Simulation summary

## Rb2AgCoCl6 (P-3m1, no. 164)
DFT-PBEsol results
unit-cell parameter a: 6.839 Å
cell length c: 6.525 Å
theoretical density: 3.458 g/cc
average nearest-neighbour interatomic distance: 2.511 Å

## FeMnPtAu5 (Pmm2, no. 25)
DFT-HSE06 results
V/N: 16.8 Å3/atom

## Na2Al2As3 (P21/c)
DFT-HSE06 results
theoretical band-gap energy: 1.85 eV

## Na2Ba4W2O11 (Amm2, no. 38)
r²SCAN shifted to the HSE06 gap results
long-wavelength limit of the optical refractive index n∞: 1.96
ε∞: 3.83
RI at 589 nm: 2.00
double refraction at long wavelengths: 0.047
optical birefringence at 589 nm: 0.056
Abbe number (νd): 31

## LiBa3US6 (R-3c, no. 167)
r²SCAN+rVV10 results
magnitude of the Ba quadrupole coupling constant: 33.4 MHz
highest zero-field quadrupole resonance frequency of the Ba nuclei: 18.8 MHz
Vzz(S): -1.27 ×10²¹ V/m²
η of the EFG at S: 0.19
magnitude of the S quadrupole coupling constant: 2.13 MHz
highest zero-field quadrupole resonance frequency of the S nuclei: 1.07 MHz

## SrSi2-type BaSi2, under biaxial strain of +2.4% in the (001) plane
DFT-r2SCAN results
strain energy per atom: 8.970 meV per atom
avg. in-plane stress (+ = tension): 2.276 GPa

## LaScCu2Ga2 (P-3m1), at 3 GPa
DFT-PBEsol results
N(E) within ~0.2 eV of EF: 0.664 states/eV per atom

## ordered In0.25Ga0.75N (R3m, no. 160), [1-100], [11-20] shear strain component = +1.5%
GFN1-xTB (tight binding) results
softest optical mode frequency at q = 0 (negative if unstable): 59.04 cm⁻¹

## La3ZrO (Pm-3m)
r²SCAN+rVV10 results
G: 30.4 GPa
elastic modulus: 79.1 GPa
Poisson's ratio (μ): 0.30
theoretical density: 6.69 g/cc
bulk modulus: 66.0 GPa
A^U: 0.12

## InNbF6 (Fm-3m, no. 225)
vdW-DF results
ΔHf: -3.08 eV atom⁻¹

## GaN, Cd substitutional on Ga
DFT-r2SCAN results
(1-/0) charge transition level above the VBM: 0.24 eV
measured: GaN (wurtzite, P63mc): defect level above the valence band = 0.55 eV (for Cd, acceptor, Ga site)

## Ba2Nb2O7 (Cmc21)
DFT-r2SCAN results
theoretical electronic band gap Eg in the nonpolar reference state: 2.95 eV

## MgZnGe2O6 (C2/c, no. 15)
DFT-r2SCAN results
frequency of the strongest IR mode: 745 cm⁻¹
integrated IR intensity (strongest peak): 1017 km/mol
combined IR intensity of all vibrational modes: 5783 km/mol
wavenumber of the highest-lying longitudinal polar phonon: 879 cm⁻¹

## rock-salt LaSb (Fm-3m)
BEEF-vdW results
theoretical band-gap energy: 0.00 eV
measured: band gap = 0 eV (NaCl type, a metal, no gap)

## TiTa2W2Mo4 (C2/m, no. 12)
DFT-r2SCAN results
density of states at the Fermi energy: 0.50 per eV per atom

## Nb2AlN (P63/mmc)
PET-OMat-S (machine-learned potential) results
V/N: 14.3 Å3/atom